When Ta2Au (Fmmm) is calculated with r²SCAN, the plasma frequency is 5.81 eV, the rms Fermi velocity is 6.41 ×10⁵ m/s, the resistivity times mean free path is 9.87 ×10⁻¹⁶ Ω m², the lowest plasma frequency is 4.63 eV, the highest plasma frequency is 6.40 eV and the resistivity times mean free path along best axis is 8.09 ×10⁻¹⁶ Ω m².

When Sc2AuIn (Fm-3m) is calculated with r²SCAN, the plasma frequency is 4.08 eV, the rms Fermi velocity is 5.00 ×10⁵ m/s and the resistivity times mean free path is 15.4 ×10⁻¹⁶ Ω m².

When Mg2CuAu4 (I4/mmm) is calculated with r²SCAN, the plasma frequency is 6.40 eV, the rms Fermi velocity is 10.6 ×10⁵ m/s, the resistivity times mean free path is 13.6 ×10⁻¹⁶ Ω m², the lowest plasma frequency is 6.06 eV, the highest plasma frequency is 6.56 eV and the resistivity times mean free path along best axis is 13.0 ×10⁻¹⁶ Ω m².

When VCo3In2 (P4/mmm) is calculated with r²SCAN, the plasma frequency is 2.65 eV, the rms Fermi velocity is 2.60 ×10⁵ m/s, the resistivity times mean free path is 20.1 ×10⁻¹⁶ Ω m², the lowest plasma frequency is 1.57 eV, the highest plasma frequency is 3.05 eV and the resistivity times mean free path along best axis is 14.4 ×10⁻¹⁶ Ω m².

We ran r²SCAN on ScPtZnIn (F-43m) and found that its plasma frequency is 4.81 eV, its rms Fermi velocity is 6.14 ×10⁵ m/s and its resistivity times mean free path is 13.7 ×10⁻¹⁶ Ω m².

When Sc6MnSn2 (P-62m) is calculated with r²SCAN, the plasma frequency is 2.04 eV, the rms Fermi velocity is 2.27 ×10⁵ m/s, the resistivity times mean free path is 31.9 ×10⁻¹⁶ Ω m², the lowest plasma frequency is 1.18 eV, the highest plasma frequency is 3.12 eV and the resistivity times mean free path along best axis is 15.9 ×10⁻¹⁶ Ω m².

When Ta2FeGa3 (P63/mmc) is calculated with r²SCAN, the plasma frequency is 2.45 eV, the rms Fermi velocity is 3.43 ×10⁵ m/s, the resistivity times mean free path is 30.0 ×10⁻¹⁶ Ω m², the lowest plasma frequency is 2.42 eV, the highest plasma frequency is 2.50 eV and the resistivity times mean free path along best axis is 28.3 ×10⁻¹⁶ Ω m².

When Y3FeAl3Ge2 (P-62m) is calculated with r²SCAN, the plasma frequency is 0.36 eV, the rms Fermi velocity is 1.64 ×10⁵ m/s, the resistivity times mean free path is 748 ×10⁻¹⁶ Ω m², the lowest plasma frequency is 0.32 eV, the highest plasma frequency is 0.44 eV and the resistivity times mean free path along best axis is 499 ×10⁻¹⁶ Ω m².

We ran r²SCAN on VW2B2 (P4/mbm) and found that its plasma frequency is 4.73 eV, its rms Fermi velocity is 4.81 ×10⁵ m/s, its resistivity times mean free path is 11.5 ×10⁻¹⁶ Ω m², its lowest plasma frequency is 3.45 eV, its highest plasma frequency is 5.26 eV and its resistivity times mean free path along best axis is 9.66 ×10⁻¹⁶ Ω m².

We ran r²SCAN on Hf5ZrN5 (C2/m) and found that its plasma frequency is 4.08 eV, its rms Fermi velocity is 5.20 ×10⁵ m/s, its resistivity times mean free path is 17.3 ×10⁻¹⁶ Ω m², its lowest plasma frequency is 3.71 eV, its highest plasma frequency is 4.52 eV and its resistivity times mean free path along best axis is 14.3 ×10⁻¹⁶ Ω m².

We ran r²SCAN on Fe2Pt9Zn (P4/mmm) and found that its plasma frequency is 4.02 eV, its rms Fermi velocity is 3.49 ×10⁵ m/s, its resistivity times mean free path is 11.5 ×10⁻¹⁶ Ω m², its lowest plasma frequency is 3.72 eV, its highest plasma frequency is 4.17 eV and its resistivity times mean free path along best axis is 10.4 ×10⁻¹⁶ Ω m².

When CaLaPt8B2 (P6/mmm) is calculated with r²SCAN, the plasma frequency is 3.89 eV, the rms Fermi velocity is 5.27 ×10⁵ m/s, the resistivity times mean free path is 18.7 ×10⁻¹⁶ Ω m², the lowest plasma frequency is 3.38 eV, the highest plasma frequency is 4.75 eV and the resistivity times mean free path along best axis is 13.7 ×10⁻¹⁶ Ω m².

We ran r²SCAN on MoPd9Zn2 (P4/mmm) and found that its plasma frequency is 3.19 eV, its rms Fermi velocity is 2.96 ×10⁵ m/s, its resistivity times mean free path is 17.5 ×10⁻¹⁶ Ω m², its lowest plasma frequency is 2.00 eV, its highest plasma frequency is 3.64 eV and its resistivity times mean free path along best axis is 14.5 ×10⁻¹⁶ Ω m².

We ran r²SCAN on ZrCoNiIn (F-43m) and found that its plasma frequency is 3.27 eV, its rms Fermi velocity is 5.62 ×10⁵ m/s, its resistivity times mean free path is 27.7 ×10⁻¹⁶ Ω m² and its spin polarisation of current is 98 %.

We ran r²SCAN on Y3Ni6Sn5 (Immm) and found that its plasma frequency is 3.31 eV, its rms Fermi velocity is 3.09 ×10⁵ m/s, its resistivity times mean free path is 14.8 ×10⁻¹⁶ Ω m², its lowest plasma frequency is 2.94 eV, its highest plasma frequency is 3.80 eV and its resistivity times mean free path along best axis is 10.7 ×10⁻¹⁶ Ω m².

When VNiAs2 (Pnma) is calculated with r²SCAN, the plasma frequency is 2.64 eV, the rms Fermi velocity is 3.01 ×10⁵ m/s, the resistivity times mean free path is 23.0 ×10⁻¹⁶ Ω m², the lowest plasma frequency is 2.18 eV, the highest plasma frequency is 3.06 eV and the resistivity times mean free path along best axis is 18.0 ×10⁻¹⁶ Ω m².